formula, space group, theory, remark, Pugh ratio (K/G), longitudinal wave speed cL [km s⁻¹], transverse sound velocity [km s⁻¹], vm [km s⁻¹], θD [K], glass limit of κ_lat [W/m·K]
monoclinic NaTaCl6, "P21/c, no. 14", r²SCAN+rVV10, -, 1.92, 2.66, 1.47, 1.64, 167, 0.36
orthorhombic VCoB3, "Cmcm, no. 63", r2SCAN, "metallic, and in good metals electrons carry most of the heat", 1.37, 9.92, 6.03, 6.66, 1005, 3.1